Computed values

Ir$_{2}$NiPtSi$_{4}$ [Pm]; DFT (PBE); cell volume 114.4 Å³; number of atoms in the cell 8; volume per atom 14.30 Å³
CF$_{2}$OS [P2$_{1}$/c]; HSE06+D3; volume of the conventional unit cell 328.4 Å³; number of formula units Z 4; volume per atom 16.42 Å³
Ge$_{3}$Mg$_{4}$N$_{8}$Si [P$\bar{4}$]; r2SCAN meta-GGA; volume of the conventional unit cell (16 atoms) 182.6 Å³
AgAlO2 [I-42d]; HSE06 hybrid DFT; unit cell volume (Z = 4) 203.8 Å³
BaFeO$_{3}$ [R3m]; PBE+U; unit cell volume (hexagonal axes) 811.2 Å³; number of formula units Z 12; volume per atom 13.52 Å³
CaI$_{6}$RbSb [P312]; SG4; cell volume V 440.7 Å³; number of atoms in the cell 9; volume per atom 48.97 Å³
C$_{7}$H$_{5}$N$_{3}$O$_{2}$ [P$\bar{1}$]; r2SCAN+rVV10; volume of the conventional unit cell (Z = 2) 339.0 Å³
Cd$_{6}$Mg$_{6}$P$_{24}$PbSn$_{11}$ [C2]; HSEsol; cell volume (Z = 2) 2371 Å³
delafossite AgCoO$_{2}$ [R$\bar{3}$m]; optB88-vdW; unit cell volume (hexagonal axes) 129.3 Å³; number of atoms in the cell 12; volume per atom 10.78 Å³
O$_{4}$ScV [P2$_{1}$/c]; r2SCAN meta-GGA; unit-cell volume 308.6 Å³; number of atoms in the cell 24; volume per atom 12.86 Å³
NbS$_{4}$Sn [C2/m]; PBE+D3(BJ); unit cell volume 251.5 Å³; number of atoms in the cell 12; volume per atom 20.96 Å³
BiCuOPd [P4/nmm]; r2SCAN meta-GGA; unit cell volume 149.6 Å³; number of atoms in the cell 8
GeSb$_{2}$Te$_{4}$ [I$\bar{4}$m2]; DFT (PBEsol); volume of the unit cell 429.9 Å³; number of atoms in the cell 14; volume per atom 30.71 Å³
F$_{6}$LiRbZr [P312]; r2SCAN meta-GGA; volume of the unit cell (9 atoms) 154.5 Å³
Ni$_{4}$Pt$_{3}$ [R3]; r2SCAN meta-GGA; volume of the unit cell (hexagonal axes, Z = 3) 270.0 Å³
NbSi2C3 [P3m1]; vdW-DF; volume of the unit cell (6 atoms) 73.14 Å³
AlInO$_{7}$Si$_{2}$ [C2]; DFT (PBEsol); cell volume V (22 atoms) 235.8 Å³
CoCuO4 [I41md]; HSE06 hybrid DFT; cell volume V 212.5 Å³; number of atoms in the cell 24
ZrCu6Al [P4/mmm]; DFT (PBEsol); unit cell volume 105.3 Å³; number of atoms in the cell 8
LaLuY2O6 [Pm]; r2SCAN+rVV10+SOC; conventional cell volume (Z = 1) 138.9 Å³; volume per atom 13.89 Å³
As$_{4}$La$_{8}$PS$_{3}$ [R$\bar{3}$m]; r2SCAN+rVV10; conventional cell volume (hexagonal axes) 1325 Å³; number of atoms in the cell 48
GeN$_{2}$Zn [P2$_{1}$/c]; PET-OMat-S (machine-learned potential); cell volume V 198.2 Å³; number of formula units Z 4
HgNa$_{2}$Se$_{4}$Si [I$\bar{4}$2m]; DFT (PBEsol); conventional cell volume (16 atoms) 374.6 Å³
Al$_{4}$LaRhSi$_{2}$ [P4/mmm]; DFT-LDA; cell volume (Z = 1) 139.9 Å³
PbTe$_{4}$Y$_{5}$ [I4/m]; r2SCAN+rVV10; cell volume V (Z = 2) 587.4 Å³; volume per atom 29.37 Å³
ZnGa4Al4 [I4/mmm]; r2SCAN meta-GGA; unit cell volume (Z = 2) 294.1 Å³
YRe2AlC [Cmcm, orthorhombic]; r2SCAN meta-GGA; cell volume V 322.0 Å³; number of atoms in the cell 20
In [Im$\bar{3}$m]; rSCAN; volume of the conventional unit cell 52.98 Å³; number of atoms in the cell 2
HgInBr4 [P-1]; r2SCAN+rVV10; volume of the conventional unit cell (12 atoms) 391.2 Å³
L12 LaTl3 [Pm-3m]; DFT (PBE); cell volume V (Z = 1) 117.7 Å³
GeIr$_{2}$Pd$_{2}$Si [P$\bar{6}$m2]; PET-OMat-S (machine-learned potential); cell volume V 86.84 Å³; number of formula units Z 1
Li2TiAg2 [P4/nmm]; r2SCAN meta-GGA; volume of the conventional unit cell 165.4 Å³; number of atoms in the cell 10